First-principles data

Formula & Symmetry & Theory & Result \\
\hline
Ag4SbBi & #216 & r²SCAN & volume of the conventional unit cell (24 atoms) 509.5 Å³ \\
Mg4LaAl3 & #123 & HSE06 & conventional cell volume (8 atoms) 192.8 Å³ \\
Ca4Bi6O13 & Amm2 & r²SCAN & cell volume 749.8 Å³; number of atoms in the cell 46; volume per atom 16.30 Å³ \\
MgPb3S3Se & #160 & r²SCAN & cell volume (hexagonal axes, Z = 3) 599.9 Å³ \\
BaSr2CaNi & #123 & r²SCAN & unit cell volume (Z = 1) 218.7 Å³ \\
InGa2P3 & #44 & PET-OMAD-S (machine-learned potential) & unit cell volume 261.1 Å³; number of atoms in the cell 12 \\
VMnZnAl9 & #187 & PBE & cell volume 189.9 Å³; number of atoms in the cell 12 \\
KMg(CO3)(HCO3)·H2O & #1 & r²SCAN & cell volume (14 atoms) 139.2 Å³ \\
NaAgFe2Se4 & I-4 & r²SCAN+rVV10 & unit cell volume 394.6 Å³; number of formula units Z 2 \\
K6Pb2O5 & P-1 & r²SCAN & unit cell volume (Z = 2) 591.8 Å³ \\
TiNi2Ga & #123 & LDA & unit cell volume (Z = 1) 48.82 Å³ \\
diamond-cubic Ge & #227 & r²SCAN & volume of the unit cell 183.0 Å³; number of atoms in the cell 8 \\
Pb2HfZrO6 & P4/mmm & PBEsol & cell volume V 140.8 Å³; number of formula units Z 1 \\
Ba2SrCaTi4O12 & #139 & rigid-ion Morse (force field) & unit cell volume 491.3 Å³; number of formula units Z 2; volume per atom 12.28 Å³ \\
wurtzite GaSb & - & LDA & volume of the unit cell 112.4 Å³; number of formula units Z 2 \\
spinel LiTi2O4 & Fd-3m & r²SCAN & unit cell volume (Z = 8) 593.0 Å³ \\